Compound	Symmetry	Functional	Result
AgAuBi6	R-3, No. 148	r²SCAN+rVV10	states at Fermi level with spin-orbit coupling 0.42 per eV per atom
AlB2Fe5Ta2	P4/mbm, No. 127	r²SCAN	states at Fermi level with spin-orbit coupling 0.35 per eV per atom; cohesive energy with spin-orbit coupling 5.70 eV/atom
YTe	P63/mmc	r²SCAN+rVV10	states at Fermi level with spin-orbit coupling 0.63 per eV per atom
Ni3PtSi4	Pm, No. 6	r²SCAN	states at Fermi level with spin-orbit coupling 0.27 per eV per atom; cohesive energy with spin-orbit coupling 5.20 eV/atom
Bi3Y5	P6_3/mcm, No. 193	r²SCAN+rVV10	states at Fermi level with spin-orbit coupling 0.62 per eV per atom
Pd6SnB2	C2/m	r²SCAN	states at Fermi level with spin-orbit coupling 0.31 per eV per atom
Th	Im-3m, No. 229	r²SCAN	states at Fermi level with spin-orbit coupling 1.33 per eV per atom
BiLa6Sb5	C2/m, No. 12	r²SCAN+rVV10	states at Fermi level with spin-orbit coupling 0.11 per eV per atom
Fe2Pt	I4_1/amd, No. 141	r²SCAN	states at Fermi level with spin-orbit coupling 0.64 per eV per atom; cohesive energy with spin-orbit coupling 5.00 eV/atom
AuFePt2	P4/mmm, No. 123	r²SCAN	states at Fermi level with spin-orbit coupling 0.47 per eV per atom
YMg14Sn	Amm2	r²SCAN	states at Fermi level with spin-orbit coupling 0.42 per eV per atom
CaSr3Te8Y3	R-3m, No. 166	r²SCAN+rVV10	states at Fermi level with spin-orbit coupling 0.23 per eV per atom